DFT-PBEsol gives NiCoFe2 in R-3m, no. 166 a volume of the conventional unit cell (hexagonal axes, 12 atoms) of 129.4 Å³.
DFT-PBEsol predicts that Mg4TeO7 in R3, no. 146 has a volume of the unit cell (hexagonal axes) of 437.0 Å³, a number of formula units Z of 3 and a volume per atom of 12.14 Å³.
mBEEF predicts that TaTiBa2O6 in Fm-3m, no. 225 has a unit-cell volume of 533.3 Å³ and a number of atoms in the cell of 40.
PET-OMat-S (machine-learned potential) gives barium tritelluride (BaTe3) in C2/m, no. 12 a unit cell volume (Z = 2) of 309.7 Å³.
DFT-PBE gives sodium niobium oxide (NaNbO3) in R3m, no. 160 a volume of the conventional unit cell (hexagonal axes, 15 atoms) of 191.6 Å³ and a volume per atom of 12.78 Å³.
DFT-r2SCAN predicts that In3Y2LaO9 in P63cm, no. 185 has a conventional cell volume (30 atoms) of 436.2 Å³.
DFT-PBE gives Ir6ZrCaSi4 in P6/mmm, no. 191 a conventional cell volume of 194.4 Å³ and a number of atoms in the cell of 12.
PET-OMat-S (machine-learned potential) predicts that Ni2Pt4ZrHf in I4/mmm, no. 139 has a unit cell volume of 246.0 Å³ and a number of formula units Z of 2.
DFT-r2SCAN predicts that BaYBO6C in P21/m, no. 11 has a cell volume (Z = 2) of 260.8 Å³.
r2SCAN0 predicts that anhydrite II (calcium sulphate) has a conventional cell volume of 301.0 Å³ and a number of formula units Z of 4.
SevenNet-l3i5 (machine-learned potential) predicts that AgCu2PbSe4 in I-42m has a volume of the conventional unit cell of 405.4 Å³ and a number of atoms in the cell of 16.
DFT-PBEsol predicts that Ti4C2TeSe in P-6m2, no. 187 has a cell volume V of 110.7 Å³, a number of formula units Z of 1 and a volume per atom of 13.83 Å³.
DFT-PBE gives Ga3PBiSb in Imm2, no. 44 a unit cell volume (Z = 2) of 333.4 Å³ and a volume per atom of 27.78 Å³.
DFT (LDA) gives alpha-quartz-type gallium orthoarsenate in P3121, no. 152 a cell volume (Z = 3) of 234.9 Å³.
DFT-r2SCAN gives hcp Ru in P63/mmc a unit cell volume (2 atoms) of 27.10 Å³.
PET-OMat-S (machine-learned potential) predicts that WVC2 in P-6 has a unit cell volume of 127.9 Å³ and a number of formula units Z of 3.
DFT-r2SCAN predicts that W4Hf5 in I4/mmm, no. 139 has a volume of the unit cell of 341.6 Å³ and a number of atoms in the cell of 18.
DFT-r2SCAN predicts that Pb2CdSe2Te in Cm has a unit cell volume of 346.9 Å³, a number of atoms in the cell of 12 and a volume per atom of 28.91 Å³.
DFT-PBEsol gives KNa2TlBrCl3 in Pm a unit cell volume (8 atoms) of 219.1 Å³.
SevenNet-0 (machine-learned potential) predicts that Al8RhTi2 in P4/mmm, no. 123 has a cell volume V (11 atoms) of 176.8 Å³.
DFT-r2SCAN gives In5IrTh in P4/mmm, no. 123 a unit cell volume (Z = 1) of 167.2 Å³.
HSE03 predicts that In3Cr2Hf3 in Immm, no. 71 (remark: not the ground state) has a conventional cell volume of 325.2 Å³ and a number of formula units Z of 2.
DFT-PBE gives Ti5SiSb2 in I4/mcm, no. 140 a unit-cell volume of 558.4 Å³ and a number of formula units Z of 4.
PET-OMAD-S (machine-learned potential) predicts that Ti3NbSi2Ge2 in Pmmm has a volume of the conventional unit cell of 121.5 Å³ and a number of formula units Z of 1.